DFT results

Q: What does r²SCAN give for NaP2RbZn2 (space group P4mm)?
A: The cell volume is 136.9 Å³ and the number of formula units Z is 1.

Q: What does OFR2 give for V3IrPt2 (space group C2/m)?
A: The unit-cell volume (Z = 2) is 164.8 Å³.

Task: estimate the PBE result for N2ScY (space group P4/mmm).
Answer: unit cell volume (Z = 1) 52.96 Å³ and volume per atom 13.24 Å³

Task: estimate the r²SCAN result for CuPdS2 (space group C2/m).
Answer: volume of the unit cell (16 atoms) 281.6 Å³ and volume per atom 17.60 Å³